orthorhombic MnFeB₂ (Amm2)
functional: MACE-MPA-0 (machine-learned potential)
lowest zone-center optical phonon frequency (negative if imaginary): 208.3 cm-1

rhombohedral NaNdO₂ (R3̄m)
functional: PBEsol+SOC
density of states N(E) averaged over approximately E_F ± 0.2 eV: 1.109 states/eV per atom
maximum local spin moment: 2.802 μB
maximum absolute local orbital moment: 1.607 μB

monoclinic LuYO₂(O₂) (Cm), electron carriers
functional: HSE06+SOC
Seebeck coefficient (1e+18 cm⁻³ doping, 900 K): -825 μV K⁻¹
Seebeck coefficient (1e+19 cm⁻³ doping, 900 K): -626 μV K⁻¹
Seebeck coefficient (1e+20 cm⁻³ doping, 900 K): -428 μV K⁻¹
Seebeck coefficient (1e+21 cm⁻³ doping, 900 K): -232 μV K⁻¹

monoclinic CsAsCl₄ (P2₁)
functional: r²SCAN
B_0: 9 GPa

Yb2RuH6 (Fm-3m)
functional: HSE
calculated E_g: 1.62 eV

hexagonal MgRh₆SiAs₃ (P6̄m2)
functional: r²SCAN
CIELAB lightness: 75
a*: 3
b*: 1
C*_ab: 3

rhombohedral RaSnF₆ (R3̄)
functional: GGA-PBEsol
lowest zone-center optical phonon frequency (negative if imaginary): 82.04 cm-1

triclinic AsTeSe₂ (P1)
functional: r2SCAN+SOC
remark: The undoped crystal's own electrons and holes change the coefficient by 10 μV/K or more up to 10¹⁸ per cm³ at 900 K, and the second set's often at heavier doping and lower temperature too. Those values hang on the gap, and on giving electrons and holes the same relaxation time. r2SCAN usually makes a gap too narrow. HSE06 gives these bands a gap of 1.35 eV
undoped thermopower S at 600 K with relaxation time inversely proportional to the DOS: -72 μV K⁻¹
undoped thermopower S at 900 K with relaxation time inversely proportional to the DOS: -82 μV K⁻¹

Ca2Ni3Si2 (Pmma)
functional: r²SCAN
3d-projected local density of states at the Fermi level per eV per calcium atom: 0.30
3d-projected local density of states at the Fermi level per eV per nickel atom: 0.64
3p-projected local density of states at the Fermi level per eV per silicon atom: 0.50

trigonal AlSnO₃ (P3̄1m)
functional: AM05
calculated E_g: 2.02 eV

monoclinic Sc₂O₂(SeO₃) (P2₁/c), T = 600 K
functional: r²SCAN
phonon thermal conductivity: 2.2 W/m-K
phonon thermal conductivity of the isotopically pure crystal: 2.2 W/m-K
lattice thermal conductivity of a polycrystal with 100 nm grains: 1.9 W/m-K
lattice thermal diffusivity: 0.76 mm²/s
volumetric heat capacity at constant volume: 2.84 MJ/(m³ K)
heat-capacity-weighted phonon–phonon linewidth in per cent of frequency: 4.3

hexagonal Zr₂BiP (P6₃/mmc)
functional: r²SCAN
minimum zirconium–phosphorus bond distance d_min: 2.61 Å
minimum zirconium–bismuth bond distance d_min: 3.03 Å